Calculated properties

crystal, symmetry, theory, result
BaSrS2, R-3m, DFT-r2SCAN, "unit cell volume (hexagonal axes, 12 atoms) 363.5 Å³; volume per atom 30.29 Å³"
SrYbZn2O2S2, P3m1, DFT-r2SCAN, conventional cell volume (Z = 1) 145.1 Å³; volume per atom 18.14 Å³
Fe4GaAlB4, Cmmm, DFT-PBEsol, conventional cell volume 178.8 Å³; number of formula units Z 2; volume per atom 8.940 Å³
CrTe3, P-31m, r²SCAN+rVV10, volume of the unit cell (Z = 2) 244.2 Å³
NaAg3ZrSe4, P-43m, DFT-PBEsol, unit cell volume (Z = 1) 241.7 Å³; volume per atom 26.86 Å³
Pd3Mg2In, P-3m1, DFT (LDA), unit-cell volume (6 atoms) 92.93 Å³
Ti2MoRh, Pm-3m, DFT-PBEsol, cell volume (Z = 4) 236.1 Å³; volume per atom 14.76 Å³
CoIn2, Fm-3m, OFR2, cell volume 228.1 Å³; number of formula units Z 4
GaAl2P2As, Imm2, DFT-HSE06, volume of the unit cell 254.8 Å³; number of atoms in the cell 12
Mg5Sn3Se8, R-3m, DFT-PBEsol, "unit-cell volume (hexagonal axes, 48 atoms) 1098 Å³"
LiNd2HO3, Immm, DFT-r2SCAN, volume of the conventional unit cell (14 atoms) 162.8 Å³
YInN2, P4/mmm, DFT-PBEsol, volume of the conventional unit cell (4 atoms) 54.25 Å³; volume per atom 13.56 Å³
rock-salt LiCl, -, "PET-OMATPES (a learned potential that was trained on r²SCAN), at its own relaxed structure and not DFT's", unit cell volume 131.7 Å³; number of atoms in the cell 8
W4S3Se5, Cm, GFN1-xTB (tight binding), conventional cell volume 434.1 Å³; number of formula units Z 2
Ag, P6/mmm, GFN1-xTB (tight binding), unit cell volume (3 atoms) 58.08 Å³; volume per atom 19.36 Å³
LuTaO4, C2/m, DFT-PBE, unit cell volume 363.9 Å³; number of formula units Z 4
Ga4NP2As, Pmm2, mBEEF, conventional cell volume 146.1 Å³; number of atoms in the cell 8
CuC2NH2I, P-1, HSE06+D3, volume of the conventional unit cell (14 atoms) 215.7 Å³
K2AlH5, P4/mmm, r²SCAN+D3(BJ), cell volume (8 atoms) 120.0 Å³
TeSe3O, P1, r²SCAN+rVV10, unit cell volume 255.6 Å³; number of atoms in the cell 10
BiBeB3O7, Pc, DFT-HSE06, conventional cell volume 204.5 Å³; number of atoms in the cell 24
Bi2Te3, Pnma, PBE+D3(BJ), conventional cell volume 663.3 Å³; number of atoms in the cell 20
SrCdO2, P4/mmm, vdW-DF2, unit cell volume 66.05 Å³; number of atoms in the cell 4; volume per atom 16.51 Å³
Mo2IrRh, Cmmm, DFT-PBEsol, conventional cell volume 115.2 Å³; number of atoms in the cell 8